Simulation summary

With r2SCAN + SOC, we obtain for monoclinic GaCd2AgSe4 (Pm, no. 6) (remark: The undoped crystal's own electrons and holes change the coefficient by 10 μV/K or more up to 10²⁰ per cm³ at 300 K, up to 10²⁰ at 600 K and up to 10²⁰ at 900 K, and the second set's often at heavier doping and lower temperature too. Those values, of which some even have their sign reversed, hang on the gap, and on giving electrons and holes the same relaxation time. r2SCAN usually makes a gap too narrow. HSE06 gives these bands a gap of 0.02 eV) a smallest principal value of intrinsic σ/τ at room temperature of 2.1 ×10¹⁸ per Ω m s, a smallest principal value of intrinsic σ/τ at 600 K of 4.6 ×10¹⁸ per Ω m s and a smallest principal value of intrinsic σ/τ at 900 K of 6.3 ×10¹⁸ per Ω m s.